DFT results

Pb2Hg4O19N6 (space group #227) by r2SCAN -> energy above the ground-state hull 0.0 meV/atom, E_coh 3.43 eV atom⁻¹, ρ 5.69 g/cm3, formation energy per atom including spin-orbit coupling -0.494 eV atom⁻¹
Dy2BaSe4 (space group #62) by r2SCAN+rVV10 (remark: 4f levels left out) -> energy above the ground-state hull 0.0 meV/atom, ρ 6.47 g/cm3
ZrAgCl5 (space group #15) by r2SCAN+rVV10 -> energy above the ground-state hull 72 meV/atom, E_coh 3.91 eV atom⁻¹, ρ 3.53 g/cm3
BiCu2RuO6 (space group C2/c) by r2SCAN+U -> energy above the ground-state hull 127 meV/atom, ρ 6.90 g/cm3, formation energy per atom including spin-orbit coupling -0.934 eV atom⁻¹